Task: estimate the r2SCAN meta-GGA result for LuSbTe (space group I4/mmm).
Answer: lowest zone-centre optic mode frequency (negative when imaginary) -41.36 cm^-1

Task: estimate the GGA-PBEsol result for FeNi2HgN (space group P4/mmm).
Answer: lowest zone-centre optic mode frequency (negative when imaginary) 129.8 cm^-1

Q: What does r²SCAN+rVV10 give for Cs2CaCdP2 (space group P-4m2)?
A: The bulk modulus B0 is 28 GPa.

Q: What does r2SCAN meta-GGA give for ScTiNi2H6 (space group Amm2)?
A: The absorption cross section per unit volume of a small sphere in water from 400 to 700 nm is 18 μm²/μm³ and the absorption cross section per unit volume of a small sphere in water from 700 to 1350 nm is 8.9 μm²/μm³.

Task: estimate the r²SCAN+U+rVV10 result for TlBaFe2Br8 (space group P1).
Answer: dNN(Fe–Br) 2.32 Å, dNN(Ba–Br) 3.20 Å and dNN(Tl–Br) 3.25 Å

Q: What does MACE-MPA-0 (machine-learned potential) give for Mg2Sc2O5 (space group P63/mmc)?
A: The E_f is -3.2 eV/atom.

Task: estimate the r2SCAN meta-GGA result for Y4ZnN3 (space group P63/mmc).
Answer: mean net atomic charge of Y from Bader analysis 1.80 e, mean net atomic charge of Zn from Bader analysis -1.22 e and mean net atomic charge of N from Bader analysis -2.00 e

Task: estimate the r2SCAN meta-GGA result for Y2PdSn2 (space group C2/m).
Answer: mean atomic volume 24 A^3/atom

Q: What does r²SCAN+rVV10 give for LiPbAcTe3 (space group P21/m)?
A: The number of 6s electrons per lead atom in filled states is 1.9, the normalized first moment of the occupied Pb 6s projected density of states about the VBM is -7.24 eV, the number of 6p electrons per lead atom in filled states is 1.7, the number of 6d electrons per actinium atom in filled states is 1.9, the number of 5f electrons per actinium atom in filled states is 0.5 and the normalized first moment of the occupied Ac 5f projected density of states about the VBM is -2.69 eV.

Q: What does r²SCAN+rVV10 give for AgInTeS (space group Cc) (at 300 K)?
A: The κ_lat is 0.89 W/m·K, the isotopically pure κph is 0.90 W/m·K, the phonon thermal conductivity κph in grains of size 100 nm is 0.63 W/m·K, the lattice thermal diffusivity is 0.64 mm²/s, the heat capacity at constant volume (Cv) is 1.39 MJ/(m³ K) and the heat-capacity-weighted anharmonic phonon linewidth as a percentage of frequency is 5.1.

Task: estimate the GGA-PBEsol result for hexagonal perovskite BaNiO3 ((10-10)-plane biaxial strain: -1.5%).
Answer: lowest zone-centre optic mode frequency (negative when imaginary) 31.00 cm^-1

Task: estimate the Boltzmann equation in r²SCAN result for K2MnCr2S6 (space group Cm) (temperature: 300).
Answer: average relative linewidth ⟨Γ/ω⟩ at 300 K from the r2SCAN phonon Boltzmann equation 1.21 % and off-diagonal share of the lattice thermal conductivity at 300 K from r2SCAN Boltzmann transport 5.77 %

Q: What does r2SCAN meta-GGA give for a neutral O vacancy in KBa3Sr2Mn6O18 (space group P63/mcm) (O-rich)?
A: The ΔEf is 0.4 eV.

Task: estimate the r2SCAN meta-GGA result for FeCo5Ni12 (space group Cmmm).
Answer: principal EFG component Vzz at the Fe site 0.97 ×10²¹ V/m² and EFG asymmetry parameter η at the Fe site 0.31

Q: What does r²SCAN+rVV10 with HSE06 band edges give for F-43m GaN(100) on Imma SiB3(100)?
A: The valence band step from the substrate to the film is -0.66 eV and the conduction band step from the substrate to the film is 0.15 eV.

Q: What does r2SCAN meta-GGA give for a random alloy of LuNb0.65Ta0.35O4 (space group C2/c)?
A: The ⟨dNN(Nb–O)⟩ is 1.89 Å and the ⟨dNN(Ta–O)⟩ is 1.90 Å.